Computed values

| compound | space group | theory | electron effective mass m* [mₑ] |
|---|---|---|---|
| C₂₁H₁₆O | No. 2 | r2SCAN+rVV10 | 5.40 |
| FrGaSeS | P-1 | r2SCAN+rVV10 | 0.63 |
| NiFeF4 | Pnc2 | r2SCAN+U | 9.50 |
| SrCa₃Ge₂ | No. 26 | r2SCAN | 0.29 |
| NaMg₄Bi₃ | No. 166 | r2SCAN+rVV10 | 0.08 |
| KTlCu₂Br₄ | No. 23 | r2SCAN+rVV10 | 2.70 |
| Al₄S₂Se₃Te | No. 6 | r2SCAN+D3(BJ) | 0.35 |
| CdPbSSe | R3m | PBEsol | 0.60 |